First-principles data

Task: estimate the r2SCAN meta-GGA result for a pair made of sulfur on the nitrogen site and zinc on the gallium site in wurtzite gallium nitride (P63mc).
Answer: binding energy for (S_N-Zn_Ga)⁰ from S_N¹⁺ + Zn_Ga¹⁻ (positive means attraction) 0.84 eV

Q: What does r2SCAN meta-GGA give for Cu on Ga's site next to Se on As's site in zinc-blende GaAs (F-43m)?
A: The binding energy for (Cu_Ga-Se_As)⁰ from Cu_Ga¹⁻ + Se_As¹⁺ (positive means attraction) is 0.60 eV and the binding energy for (Cu_Ga-Se_As)¹⁻ from Cu_Ga²⁻ + Se_As¹⁺ (positive means attraction) is 0.84 eV.

Task: estimate the r2SCAN meta-GGA result for a pair made of a substitutional boron atom and interstitial carbon in cubic diamond (carbon).
Answer: binding energy for (B_C-C_i)⁰ from B_C¹⁻ + C_i¹⁺ (positive means attraction) 1.61 eV, binding energy for (B_C-C_i)¹⁻ from B_C¹⁻ + C_i⁰ (positive means attraction) 0.36 eV and binding energy for (B_C-C_i)²⁻ from B_C¹⁻ + C_i¹⁻ (positive means attraction) -0.48 eV

Task: estimate the HSE06 hybrid DFT result for a pair made of aluminum on the zirconium site and aluminum on the zirconium site in baddeleyite (zirconia).
Answer: binding energy for EF at midgap (positive means attraction) 0.08 eV, binding energy for EF at the CBM (positive means attraction) 0.08 eV and binding energy for neutral pair from neutral constituents (positive means attraction) 1.89 eV

Q: What does HSE06 hybrid DFT give for Si on In's site next to a vacancy of O in bixbyite In2O3 (Ia-3)?
A: The binding energy for Fermi level at the host's own trapped hole's level (positive means attraction) is 0.57 eV, the binding energy for EF at midgap (positive means attraction) is 0.57 eV, the binding energy for EF at the CBM (positive means attraction) is 0.49 eV and the binding energy for neutral pair from neutral constituents (positive means attraction) is 0.49 eV.

Task: estimate the r2SCAN meta-GGA result for a pair made of yttrium on the germanium site and a hydrogen interstitial in hexagonal germanium dioxide (remark: Y_Ge can rearrange into a lower defect).
Answer: binding energy for (Y_Ge-H_i)¹⁺ from Y_Ge⁰ + H_i¹⁺ (positive means attraction) 0.98 eV and binding energy for (Y_Ge-H_i)⁰ from Y_Ge¹⁻ + H_i¹⁺ (positive means attraction) 1.51 eV

Q: What does PBE0 give for Ga on Al's site next to Mg on Al's site in wurtzite AlN (P63mc)?
A: The binding energy for (Ga_Al-Mg_Al)⁰ from Ga_Al⁰ + Mg_Al⁰ (positive means attraction) is 0.02 eV and the binding energy for (Ga_Al-Mg_Al)¹⁻ from Ga_Al⁰ + Mg_Al¹⁻ (positive means attraction) is -0.02 eV.

Task: estimate the PBE0 result for a pair made of lithium on the zinc site and a missing gallium atom in InGaZnO4 (IGZO) (P2/m) (alloy in an ordered configuration) (remark: Li_Zn–v_Ga(0) can rearrange into a lower defect; Li_Zn–v_Ga can rearrange into a lower defect; the host may rearrange around v_Ga(0); v_Ga can rearrange into a lower defect).
Answer: binding energy for (Li_Zn-v_Ga)⁰ from Li_Zn⁰ + v_Ga⁰ (positive means attraction) 1.52 eV

Q: What does PBE0 give for a pair made of yttrium on the hafnium site and yttrium on the hafnium site in ferroelectric orthorhombic hafnium oxide (remark: the host may rearrange around Y_Hf–Y_Hf(+2); the host may rearrange around Y_Hf(+1))?
A: The binding energy for (Y_Hf-Y_Hf)²⁺ from Y_Hf¹⁺ + Y_Hf¹⁺ (positive means attraction) is 0.36 eV.

Task: estimate the HSE06 hybrid DFT result for a pair made of a boron antisite on the nitrogen site and magnesium on the boron site in h-boron nitride (P63/mmc) (remark: B_N–Mg_B(-3) has rearranged away from the named sites; B_N–Mg_B(-3) may not be converged).
Answer: binding energy for EF at the CBM (positive means attraction) 0.10 eV

Task: estimate the HSE06 hybrid DFT result for a pair made of a missing silicon atom and a fluorine interstitial in zinc-blende SiGe (alloy in an ordered configuration) (remark: v_Si–F_i(0) can rearrange into a lower defect; F_i(+1) can rearrange into a lower defect; F_i can rearrange into a lower defect).
Answer: binding energy for (v_Si-F_i)⁰ from v_Si¹⁻ + F_i¹⁺ (positive means attraction) 1.70 eV

Q: What does PBE0 give for a pair made of sulfur on the oxygen site and tin on the silicon site in quartz (silica) (P3221)?
A: The binding energy for (S_O-Sn_Si)¹⁺ from S_O¹⁺ + Sn_Si⁰ (positive means attraction) is 0.65 eV and the binding energy for (S_O-Sn_Si)⁰ from S_O⁰ + Sn_Si⁰ (positive means attraction) is 0.86 eV.

Task: estimate the HSE06 hybrid DFT result for Be on Ga's site next to Te on Sb's site in zinc-blende GaSb (F-43m).
Answer: binding energy for (Be_Ga-Te_Sb)⁰ from Be_Ga¹⁻ + Te_Sb¹⁺ (positive means attraction) 0.34 eV

Q: What does PBE0 give for a pair made of aluminum on the magnesium site and scandium on the magnesium site in B1 magnesium oxide?
A: The binding energy for (Al_Mg-Sc_Mg)²⁺ from Al_Mg¹⁺ + Sc_Mg¹⁺ (positive means attraction) is -0.45 eV and the binding energy for (Al_Mg-Sc_Mg)¹⁺ from Al_Mg¹⁺ + Sc_Mg⁰ (positive means attraction) is 0.05 eV.

Task: estimate the PBE0 result for Ca on Ga's site next to Cl on O's site in beta-Ga2O3 (C2/m).
Answer: binding energy for (Ca_Ga-Cl_O)²⁺ from Ca_Ga¹⁺ + Cl_O¹⁺ (positive means attraction) 0.08 eV, binding energy for (Ca_Ga-Cl_O)¹⁺ from Ca_Ga⁰ + Cl_O¹⁺ (positive means attraction) 0.20 eV and binding energy for (Ca_Ga-Cl_O)⁰ from Ca_Ga¹⁻ + Cl_O¹⁺ (positive means attraction) 0.49 eV

Task: estimate the HSE06 hybrid DFT result for a pair made of oxygen on the phosphorus site and a missing phosphorus atom in zinc-blende indium phosphide (remark: the host may rearrange around O_P–v_P(0)).
Answer: binding energy for EF at the CBM (positive means attraction) 0.70 eV and binding energy for neutral pair from neutral constituents (positive means attraction) 1.10 eV

Task: estimate the r2SCAN meta-GGA result for W on Hf's site next to a vacancy of Hf in HfZrO4 (Pc) (an ordered alloy) (remark: W_Hf–v_Hf can rearrange into a lower defect; v_Hf can rearrange into a lower defect; a level of W_Hf–v_Hf may be missing).
Answer: binding energy for (W_Hf-v_Hf)²⁻ from W_Hf²⁺ + v_Hf⁴⁻ (positive means attraction) 1.62 eV and binding energy for (W_Hf-v_Hf)³⁻ from W_Hf¹⁺ + v_Hf⁴⁻ (positive means attraction) 0.84 eV

Task: estimate the HSE06 hybrid DFT result for B on Si's site next to interstitial Si in diamond cubic Si (Fd-3m).
Answer: binding energy for (B_Si-Si_i)¹⁺ from B_Si¹⁻ + Si_i²⁺ (positive means attraction) 1.13 eV and binding energy for (B_Si-Si_i)¹⁻ from B_Si¹⁻ + Si_i⁰ (positive means attraction) 0.65 eV

Task: estimate the HSE06 hybrid DFT result for interstitial O next to interstitial O in α-Al2O3 (R-3c).
Answer: binding energy for (O_i-O_i)²⁺ from O_i¹⁺ + O_i¹⁺ (positive means attraction) 0.28 eV, binding energy for (O_i-O_i)¹⁺ from O_i⁰ + O_i¹⁺ (positive means attraction) 0.54 eV, binding energy for (O_i-O_i)⁰ from O_i⁰ + O_i⁰ (positive means attraction) 0.40 eV and binding energy for (O_i-O_i)²⁻ from O_i²⁻ + O_i⁰ (positive means attraction) 0.80 eV

Q: What does HSE06 hybrid DFT give for Ge on Si's site next to interstitial H in 4H-SiC (P63mc)?
A: The binding energy for EF at the VBM (positive means attraction) is 0.04 eV, the binding energy for EF at midgap (positive means attraction) is 0.04 eV, the binding energy for EF at the CBM (positive means attraction) is -0.03 eV and the binding energy for neutral pair from neutral constituents (positive means attraction) is -0.02 eV.

Task: estimate the HSE06 hybrid DFT result for Be on Ga's site next to Zn on Ga's site in CuAu-I ordered InGaAs2 (P-4m2) (an ordered alloy).
Answer: binding energy for (Be_Ga-Zn_Ga)²⁻ from Be_Ga¹⁻ + Zn_Ga¹⁻ (positive means attraction) -0.26 eV

Q: What does HSE06 hybrid DFT give for a pair made of a missing tin atom and a hydrogen interstitial in rutile tin dioxide (remark: v_Sn–H_i(+1) can rearrange into a lower defect; the host may rearrange around v_Sn–H_i(+1); v_Sn–H_i can rearrange into a lower defect; v_Sn(0) can rearrange into a lower defect; the host may rearrange around v_Sn(0); v_Sn can rearrange into a lower defect)?
A: The binding energy for (v_Sn-H_i)¹⁺ from v_Sn⁰ + H_i¹⁺ (positive means attraction) is 1.76 eV.

Task: estimate the HSE06 hybrid DFT result for a lanthanum–oxygen divacancy in A-lanthanum oxide (remark: the host may rearrange around v_La–v_O(+1); the host may rearrange around v_La(-1)).
Answer: binding energy for (v_La-v_O)¹⁺ from v_La¹⁻ + v_O²⁺ (positive means attraction) 1.00 eV

Task: estimate the HSE06 hybrid DFT result for La on Ca's site next to Y on Ca's site in CaF2 (Fm-3m).
Answer: binding energy for (La_Ca-Y_Ca)²⁺ from La_Ca¹⁺ + Y_Ca¹⁺ (positive means attraction) -0.52 eV and binding energy for (La_Ca-Y_Ca)¹⁺ from La_Ca⁰ + Y_Ca¹⁺ (positive means attraction) 0.14 eV